1. Sr2SbI (R-3m): DFT-r2SCAN S_298.15 195.32 J/(mol K)